crystal  space group  system  functional  result
hexagonal titanium(III) nitride (TiN)  P6_3/mmc  -  PBEsol  ω_log 39.2 meV; London magnetic penetration depth of the defect-free crystal 50 nm; intrinsic coherence length ξ_0 102 nm; relative width of the superconducting gap distribution on the Fermi surface 37 %; λ_ep⟨(ħω)²⟩ 1129 meV²
La2MgZrO6  Fm-3m  -  r2SCAN  cell volume per atom 13.0 Å3/atom
hexagonal SrLi4P2  P6_3/mmc  -  r2SCAN  mass per unit volume 2.36 g/cm³; energy relative to the most stable decomposition products 25 meV per atom; E_coh 3.07 eV per atom
monoclinic SnMn3Rb2As4  Cm  -  r²SCAN+rVV10  mass per unit volume 4.87 g/cm³; E_coh 3.32 eV per atom
D022 vanadium trialuminide  -  -  LDA  lowest ω_opt(Γ) (< 0 if imaginary) 224.0 cm⁻¹
cubic YKCs2Cl6  Fm-3m  -  r²SCAN0  formation energy from the elements -2.52 eV per atom
monoclinic Na3Sb2Br9  C2  -  r2SCAN  mass per unit volume 3.57 g/cm³; energy relative to the most stable decomposition products 59 meV per atom; E_coh 2.56 eV per atom
ThSe2  Pnma  -  HSE06  calculated band-gap energy 1.13 eV
monoclinic La2Cl3Br3  Pm  -  PBEsol  a-axis length 7.470 angstrom; b-axis lattice constant 4.376 angstrom; c lattice constant 7.734 angstrom; lattice angle β of the conventional cell 118.1 deg
cubic Ge5SiN8  F-43m  +2% biaxial strain parallel to (111)  PBE  energy relative to the unstrained structure 13.25 meV per atom; mean biaxial stress (tension positive) 10.51 GPa
tetragonal ThSbTe  P4/nmm  -  r²SCAN+D4  calculated band-gap energy 0.00 eV
cubic AsB3N4  P-43m  -  PET-OMat-S (machine-learned potential)  lowest ω_opt(Γ) (< 0 if imaginary) 159.7 cm⁻¹